DFT results

r2SCAN with HSE06 band edges run on CuAu-ordered Ga₂AsP in P4̄m2, Mn_Ga center finished: emission width at 300 K (electron capture at charge 0) = 0.23 eV
HSE06 run on Zn2SnO4 in P4122, N on O's site, site 8d at 0.26 0.48 0.99 finished: emission width at 300 K (hole capture at charge -1) = 0.59 eV
r2SCAN with HSE06 band edges run on kiddcreekite (Cu₆SnWS₈), Hᵢ center finished: emission width at 300 K (hole capture at charge -1) = 0.20 eV
r2SCAN+rVV10 with HSE06 band edges run on AlPS₄ in P4̄2c, S_Al center finished: emission width at 300 K (electron capture at charge 0) = 0.34 eV
r2SCAN with HSE06 band edges run on La₃ONS₂ in C2/m, V_S center, 4i site at (0.37, 0, 0.52) (remark: further charges may be stable) finished: emission width at 300 K (hole capture at charge +1) = 0.41 eV
r2SCAN with HSE06 band edges run on tetragonal zircon BiVO₄ in I4₁/amd, Si_V center (remark: further charges may be stable) finished: emission width at 300 K (electron capture at charge 0) = 0.73 eV
r2SCAN with HSE06 band edges run on La₂SiO₅ in P2₁/c, C_O center, crystallographic site 4e, x/a = 0.29, y/b = 0.07, z/c = 0.37 finished: emission width at 300 K (electron capture at charge +3) = 0.74 eV
r2SCAN with HSE06 band edges run on LaCuOSe in P4/nmm, F on Se's site finished: emission width at 300 K (hole capture at charge 0) = 0.46 eV
r2SCAN with HSE06 band edges run on AlSnSbO₆ in P3̄1c, Sn_Sb center (remark: further charges may be stable) finished: emission width at 300 K (electron capture at charge 0) = 0.66 eV
HSE06 run on HfZrO4 in P21, N on O's site, site 2a at 0.43 0.14 0.37 (remark: further charges may be stable) finished: emission width at 300 K (electron capture at charge 0) = 0.72 eV
r2SCAN with HSE06 band edges run on β-SbO₂ in C2/c, N_O center, Wyckoff site 8f, x = 0.09, y = 0.09, z = 0.97 finished: emission width at 300 K (electron capture at charge 0) = 0.54 eV
r2SCAN with HSE06 band edges run on Li₄UO₅ in I4/m, N_O center, 2b site (0, 0, 0.5) finished: emission width at 300 K (electron capture at charge 0) = 0.58 eV
r2SCAN+rVV10 with HSE06 band edges run on CsCdAsSe3 in P21/c, Se vacancy, site 4e at 0.21 0.11 0.47 (remark: further charges may be stable) finished: emission width at 300 K (electron capture at charge +1) = 0.46 eV
r2SCAN with HSE06 band edges run on K2ZrSi3O9 in P63/m, Ba on K's site (remark: further charges may be stable) finished: emission width at 300 K (hole capture at charge 0) = 0.79 eV
r2SCAN with HSE06 band edges run on NASICON-type NaSn₂(PO₄)₃ in R3̄c, Cr_Sn center finished: emission width at 300 K (electron capture at charge 0) = 0.78 eV
r2SCAN with HSE06 band edges run on Al₂Sn(BO₃)₂F₂ in I4₁/amd, V_F center finished: emission width at 300 K (hole capture at charge 0) = 0.95 eV